Calculated properties

Within r2SCAN meta-GGA, Sc2RhAl [P4/mmm] is found to have a worst-axis resistivity scaling figure of merit ρ_0 × λ of 15.3 ×10⁻¹⁶ Ω m². Within r2SCAN+rVV10 with HSE06 band edges, O vacancy in HfMo2O8 [P-31c] (site 12i at 0.16 0.5 0.13, in the growth that favours it most) (remark: further charges may be stable) is found to have a formation energy (E_F = E_g/2) of 0.54 eV. BaYbCdP2 [Cmc21] was studied in r2SCAN+rVV10, where its V/N equals 25.6 Å^3/atom. BaMgGa2Al [I-4m2] was studied in r2SCAN meta-GGA, where its ħω_p (intraband, unscreened) equals 3.99 eV, its lowest principal unscreened plasma frequency equals 3.02 eV, its lowest plasmon energy equals 11.64 eV, its α_s (opaque sample) equals 44 %, its light transmittance τ_v of a 10 nm layer equals 21 % and its width of the photon-energy range with hyperbolic dispersion equals 0.00 eV. Neutral Ga_P (site 7 of 7) in In3Ga4P7 [R3m] (42-atom supercell) was studied in r2SCAN meta-GGA, where its average outward displacement of the defect's nearest neighbors equals 0.043 Å and its maximum displacement of a host atom from its unrelaxed position equals 0.070 Å. D019 Ti3In was studied in OFR2, where its formation energy from the elements equals -0.17 eV/atom. Li2MgIn [Fm-3m] was studied in r2SCAN meta-GGA, where its Fermi-surface rms of the electron group velocity equals 1.06 ×10⁶ m/s, its ħω_ln equals 15 meV, its root-mean-square phonon energy ħω_2 weighted by electron–phonon coupling equals 24 meV, its EPC constant λ × second moment of the phonon energy ⟨ω²⟩ equals 210 meV², its phonon energy at which the cumulative electron-phonon coupling λ(ω) reaches half its total equals 11 meV and its high-energy cut-off of the phonon spectrum equals 45 meV. Cs2DyPu2S6 [C2/m] was studied in r2SCAN+rVV10 (remark: 4f levels left out), where its net magnetic moment excluding 4f moments equals 9 μB per formula unit, its non-4f contribution to the magnetisation equals 0.30 T and its percentage spin polarisation at E_F without 4f moments equals 100. Within r2SCAN meta-GGA, Ti3TaGa2C2 [P3m1] is found to have a mean Bader atomic volume of titanium of 9.6 Å³, a mean Bader atomic volume of tantalum of 13.9 Å³, a mean Bader atomic volume of gallium of 21.0 Å³ and a mean Bader atomic volume of carbon of 12.5 Å³. YZr2Ag [P4mm] was studied in r2SCAN meta-GGA, where its formation energy from the elements equals -0.05 eV/atom. NbVC2 [Pmmm] (3:3 superlattice) was studied in DFT (PBEsol), where its Debye temperature from elastic constants equals 827.4 K. TaNbB(110) [Cmcm] (terminated by Nb over Ta) was studied in r2SCAN meta-GGA, where its work function φ equals 3.42 eV. Within r2SCAN meta-GGA, FeRh5Ir6 [Immm] is found to have a largest sphere-integrated spin magnetic moment of 3.24 μB. TiAgF6 [P-1] (+1% biaxial strain in the (001) plane) was studied in MACE-MPA-0 (machine-learned potential) (remark: without LO-TO splitting), where its highest phonon wavenumber at q = 0 (without LO–TO splitting) equals 602 1/cm. Within r2SCAN meta-GGA, Rh2FeAl(110) [Fm-3m] is found to have a surface energy σ of 2.08 J/m2. Within r2SCAN meta-GGA, RhPdPt [Pmmn] is found to have a bare plasma frequency ω_pl of 6.26 eV, a root mean square (RMS) electron velocity on the Fermi surface of 3.75 ×10⁵ m/s, a ρ_0λ product of 5.53 ×10⁻¹⁶ Ω m², a minimum plasma frequency of 5.58 eV, a maximum plasma energy ħω_p of 6.60 eV and a resistivity scaling figure of merit ρλ for the best axis of 4.93 ×10⁻¹⁶ Ω m². Within r2SCAN meta-GGA, Ti8Sb [I4/mmm] is found to have a Ti–Ti nearest-neighbor distance of 2.78 Å and a first-neighbor distance r(Ti–Sb) of 2.93 Å. Within DFT (PBEsol), 4H-germanium (uniaxial strain ε = -0.8% along [11-20]) is found to have a lowest zone-center optical phonon frequency (negative if imaginary) of 46.48 1/cm. CsIr4Ga2Si2 [I4/mmm] was studied in r2SCAN+rVV10, where its calculated bandgap energy equals 0.00 eV. Within r2SCAN+rVV10, rock-salt ThSe (100) on orthorhombic LaRh (111) is found to have a separation work of 1.40 J/m2, a d_min (film–substrate) of 2.52 Å and a Φ(film) − Φ(substrate) of -0.423 eV. 1T-niobium diselenide (+1.5% uniaxial deformation along [1-100], cell otherwise fixed) was studied in HSE06+D3(BJ), where its calculated bandgap energy equals 0.00 eV. As measured, unstrained NbSe2 (2H, P63/mmc) has a band gap of 0 eV (a metal, no gap). Free holes in EuGe2-type calcium disilicide [P-3m1] was studied in r2SCAN + spin-orbit coupling (remark: The undoped crystal's own electrons and holes change the coefficient by 10 μV/K or more up to 10²¹ per cm³ at 300 K, up to 10²¹ at 600 K and up to 10²¹ at 900 K, and the second set's often at heavier doping and lower temperature too. Those values, of which some even have their sign reversed, hang on the overlap, and on giving electrons and holes the same relaxation time. r2SCAN can close a real gap), where its Seebeck coefficient S at T = 900 K and doping concentration 1e+18 cm⁻³ equals -31 μV K⁻¹, its Seebeck coefficient S at T = 900 K and doping concentration 1e+19 cm⁻³ equals -31 μV K⁻¹, its Seebeck coefficient S at T = 900 K and doping concentration 1e+20 cm⁻³ equals -31 μV K⁻¹ and its Seebeck coefficient S at T = 900 K and doping concentration 1e+21 cm⁻³ equals -23 μV K⁻¹. Be2SiC2 [P42/nmc] was studied in r2SCAN meta-GGA, where its formation energy from the elements equals -0.10 eV/atom. Within r2SCAN meta-GGA, Zr5InSn3 [P63/mcm] is found to have a DOS at E_F with SOC of 0.61 per eV per atom. Within r2SCAN+U, CuMn3O8 [R-3m] is found to have a Cu 3d electron count per atom (filled states) of 8.9, a band center ε_3d − E_F of occupied Cu states of -4.89 eV, a Mn 3d electron count per atom (filled states) of 4.8, a band center ε_3d − E_F of occupied Mn states of -3.91 eV, an O 2p electron count per atom (filled states) of 4.8 and a band center ε_2p − E_F of occupied O states of -2.94 eV. NaCaAlH6 [F-43m] was studied in EV93, where its ε_∞ (isotropic average) equals 3.681, its orientationally averaged refractive index in the long-wavelength limit equals 1.919 and its birefringence (n_e − n_o) equals 0.000. Within r2SCAN meta-GGA, Ti4Co4Ge7(211) [I4/mmm] (spin polarisation off) is found to have a surface energy σ of 1.76 J/m2. Within r2SCAN meta-GGA, Y2ON [C2/c] is found to have a first-neighbor distance r(Y–N) of 2.38 Å and a first-neighbor distance r(Y–O) of 2.41 Å. Within rev-vdW-DF2, HfAu2 [I4/mmm] is found to have a formation energy from the elements of -0.60 eV/atom. Within PET-OMat-S (machine-learned potential), the (100) surface of SrB2C2 [P4/mbm] (8.1 Å film) is found to have a surface energy σ of 1.93 J/m2. MgAl2Te4 [I-42m] was studied in r2SCAN+rVV10, where its calculated bandgap energy equals 1.95 eV. Within HSE06 + spin-orbit coupling, free holes in lanthanum pentaphosphide (LaP5) [P21/m] is found to have a maximum power factor divided by relaxation time at 300 K of 6.8 ×10¹⁰ W/(m K² s), a maximum power factor divided by relaxation time at 600 K of 19 ×10¹⁰ W/(m K² s) and a maximum power factor divided by relaxation time at 900 K of 28 ×10¹⁰ W/(m K² s).